monoclinic C₈H₇NO₆ (P2₁/m, #11) / r2SCAN+rVV10 / elastic constant (C44): 2.2 GPa / elastic constant (C55): 31.8 GPa / elastic constant (C66): 2.2 GPa / elastic constant (C15): -11.7 GPa / elastic constant (C25): 1.4 GPa / elastic constant (C35): 4.0 GPa
orthorhombic iron nickel boride (FeNiB) (Ima2, #46) / r²SCAN / elastic constant (C11): 335 GPa / elastic constant (C12): 186 GPa / elastic constant (C13): 209 GPa / elastic constant (C22): 403 GPa / elastic constant (C23): 175 GPa / elastic constant (C33): 389 GPa
monoclinic yttrium nickel silicide (Y₂Ni₂Si) (C2/c, #15) / r²SCAN / elastic constant (C44): 37.4 GPa / elastic constant (C55): 46.7 GPa / elastic constant (C66): 42.8 GPa / elastic constant (C15): -9.0 GPa / elastic constant (C25): 4.5 GPa / elastic constant (C35): -19.0 GPa
NpMn2 (Fd-3m) / r²SCAN / elastic constant (C11): 110 GPa / elastic constant (C12): 44.9 GPa / elastic constant (C44): 48.9 GPa
triclinic KNiH₉C₂O₁₀ (P1̄, #2) / r2SCAN+U / elastic constant (C45): 1.2 GPa / elastic constant (C46): 9.2 GPa / elastic constant (C56): -0.6 GPa
triclinic C₉H₁₄N₂O₂S₂ (P1̄, #2) / r2SCAN+rVV10 / elastic constant (C45): 0.6 GPa / elastic constant (C46): 0.5 GPa / elastic constant (C56): -0.5 GPa
tetragonal intermetallic CaMg₈Ag₄ (I4/mmm, #139) / r²SCAN / elastic constant (C11): 106 GPa / elastic constant (C12): 19.4 GPa / elastic constant (C13): 29.7 GPa / elastic constant (C33): 106 GPa / elastic constant (C44): 17.7 GPa / elastic constant (C66): 17.8 GPa
tetragonal manganese nickel gallium nitride (Mn₂NiGaN) (P4/mmm, #123) / r²SCAN / elastic constant (C11): 261 GPa / elastic constant (C12): 81.5 GPa / elastic constant (C13): 86.1 GPa / elastic constant (C33): 273 GPa / elastic constant (C44): 45.8 GPa / elastic constant (C66): 62.1 GPa
cubic copper hafnium sulfide (CuHf₄S₈) (F4̄3m, #216) / r²SCAN / elastic constant (C11): 106 GPa / elastic constant (C12): 52.4 GPa / elastic constant (C44): 42.2 GPa
trigonal magnesium zinc phosphide (Mg₂ZnP₂) (P3m1, #156) / r²SCAN / elastic constant (C11): 142 GPa / elastic constant (C12): 52.3 GPa / elastic constant (C13): 37.6 GPa / elastic constant (C33): 107 GPa / elastic constant (C44): 27.3 GPa / elastic constant (C14): -12.7 GPa
Ti6RuAl (C2/m) / r²SCAN / elastic constant (C11): 214 GPa / elastic constant (C12): 78.5 GPa / elastic constant (C13): 82.5 GPa / elastic constant (C22): 229 GPa / elastic constant (C23): 90.6 GPa / elastic constant (C33): 215 GPa
monoclinic lanthanum copper oxide (La₈Cu₇O₁₉) (C2/c, #15) / r²SCAN / elastic constant (C44): 61.0 GPa / elastic constant (C55): 57.7 GPa / elastic constant (C66): 53.7 GPa / elastic constant (C15): -6.5 GPa / elastic constant (C25): -0.5 GPa / elastic constant (C35): 8.0 GPa
monoclinic PdSiSeS₂ (C2/m, #12) / r2SCAN+rVV10 / elastic constant (C11): 35.9 GPa / elastic constant (C12): 9.9 GPa / elastic constant (C13): 12.1 GPa / elastic constant (C22): 142 GPa / elastic constant (C23): 18.6 GPa / elastic constant (C33): 33.3 GPa
kermesite (antimony oxysulfide) / r2SCAN+rVV10 / elastic constant (C44): 36.8 GPa / elastic constant (C55): 13.3 GPa / elastic constant (C66): 22.0 GPa / elastic constant (C14): -4.5 GPa / elastic constant (C15): 1.7 GPa / elastic constant (C16): -0.4 GPa
monoclinic intermetallic CoNi₈Cu₂ (C2/m, #12) / r²SCAN / elastic constant (C11): 358 GPa / elastic constant (C12): 168 GPa / elastic constant (C13): 103 GPa / elastic constant (C22): 279 GPa / elastic constant (C23): 168 GPa / elastic constant (C33): 354 GPa
Cu2SiTe3 (Cc) / r2SCAN+rVV10 / elastic constant (C11): 110 GPa / elastic constant (C12): 41.2 GPa / elastic constant (C13): 35.2 GPa / elastic constant (C22): 110 GPa / elastic constant (C23): 36.3 GPa / elastic constant (C33): 109 GPa